Calculations on BiBr3 [P6_3/m] with r2SCAN+D4 yield a net magnetic moment of 0.00 μB per atom.

Calculations on LuSiSe3 [R-3] with r2SCAN+rVV10 yield a net magnetic moment of 0.00 μB per atom.

Calculations on LuCsO2 [I-42d] with r2SCAN+rVV10 yield a net magnetic moment of 0.00 μB per atom.

Calculations on Au4Y3Si4 [Immm] with r²SCAN yield a net magnetic moment of 0.00 μB per atom.

Calculations on AgSr2As2H [P3m1] with r²SCAN yield a net magnetic moment of 0.00 μB per atom.

Calculations on Hg2OCl [C2/m] with r2SCAN+rVV10 yield a net magnetic moment of 0.00 μB per atom.

Calculations on TiICl2 [P-1] with r2SCAN+U yield a net magnetic moment of 0.00 μB per atom.

Calculations on Zr4ON3 [Pm-3m] with r²SCAN yield a net magnetic moment of 0.00 μB per atom.

With r2SCAN+rVV10, we obtain for TaTi2Te6 [P-31m] a net magnetic moment of 0.00 μB per atom.

Calculations on Ni2Fe6C [Fm-3m] with r²SCAN yield a net magnetic moment of 1.86 μB per atom.

Calculations on ZrHfI6 [P31m] with r2SCAN+rVV10 yield a net magnetic moment of 0.00 μB per atom.

Calculations on YSBr [Pmmn] with r2SCAN+rVV10 yield a net magnetic moment of 0.00 μB per atom.